Computed values

Within DFT (PBEsol), the strontium indium gallium oxide SrInGaO4 [Imma] is found to have an average ε∞ of 4.220 and a long-wavelength refractive index n∞ averaged over polarisation directions of 2.054.
Sc4S2TeSeH4 [C2/m] was studied in DFT (r2SCAN) (remark: doubtful), where its average ε∞ equals 11.08 and its long-wavelength refractive index n∞ averaged over polarisation directions equals 3.328.
TaNb3N4O4 [P1] was studied in DFT (PBEsol), where its average ε∞ equals 10.22 and its long-wavelength refractive index n∞ averaged over polarisation directions equals 3.197.
the lithium indium gallium selenide Li2InGaSe4 [I-4] (at p = 6 GPa) was studied in r2SCAN+D4, where its average ε∞ equals 5.543, its long-wavelength refractive index n∞ averaged over polarisation directions equals 2.354 and its optical anisotropy Δn (ne − no) equals 0.052.